Simulation summary

Within GGA-PBEsol, SrPdAgAs2 in P4/nmm is found to have a unit cell volume (Z = 2) of 203.8 Å³ and a volume per atom of 20.38 Å³.
Within GGA-PBEsol, Ga2O3 (gallium oxide) in Pnnm is found to have a volume of the conventional unit cell (Z = 2) of 145.7 Å³.
Bi2InAlSe6 in Pm was studied in optB86b-vdW, where its cell volume V equals 263.2 Å³, its number of formula units Z equals 1 and its volume per atom equals 26.32 Å³.
Within r2SCAN meta-GGA, LaGaO3 (lanthanum gallate) in P2_1/m is found to have a unit-cell volume (20 atoms) of 279.8 Å³.
Ga7N5P2 in R3m was studied in PET-OMat-S (machine-learned potential), where its conventional cell volume (hexagonal axes) equals 589.5 Å³ and its number of atoms in the cell equals 42.
Mo2SeTe3 in Pm was studied in r²SCAN+D3(BJ), where its unit cell volume equals 294.5 Å³ and its number of formula units Z equals 2.
Ag2CdZnF8 in P-1 was studied in r2SCAN meta-GGA, where its cell volume V equals 169.0 Å³, its number of formula units Z equals 1 and its volume per atom equals 14.08 Å³.
Within r2SCAN meta-GGA, Ti2PdSi2 in Immm is found to have a unit cell volume of 149.2 Å³, a number of formula units Z of 2 and a volume per atom of 14.92 Å³.
Sn3SiO8 in Cmmm was studied in SevenNet-l3i5 (machine-learned potential), where its volume of the conventional unit cell equals 272.6 Å³, its number of formula units Z equals 2 and its volume per atom equals 11.36 Å³.
Within r²SCAN-L, AlB2-type magnesium diboride is found to have a unit cell volume (Z = 1) of 28.27 Å³.
DyMn6Ge6 in P6/mmm was studied in r2SCAN meta-GGA, where its unit cell volume equals 189.0 Å³, its number of formula units Z equals 1 and its volume per atom equals 14.54 Å³.
ScNiAs in Pnma was studied in r2SCAN meta-GGA, where its volume of the conventional unit cell (Z = 4) equals 181.8 Å³.
Within r2SCAN meta-GGA, NaCoSnO4 in P2_1/c is found to have a unit-cell volume of 583.0 Å³, a number of atoms in the cell of 56 and a volume per atom of 10.41 Å³.
Ba3Sr3O2S4 in Cm was studied in r2SCAN meta-GGA, where its cell volume equals 635.1 Å³, its number of atoms in the cell equals 24 and its volume per atom equals 26.46 Å³.
Al3VO6 in R32 was studied in r²SCAN+U, where its conventional cell volume (hexagonal axes) equals 535.8 Å³ and its number of atoms in the cell equals 60.
Au4GeBi5 in C2/m was studied in r²SCAN+rVV10, where its unit-cell volume (20 atoms) equals 509.4 Å³.